First-principles data

DFT (r2SCAN) gives InMg2SbO6 (R3, #146) a volume of the conventional unit cell (hexagonal axes, Z = 3) of 336.2 Å³.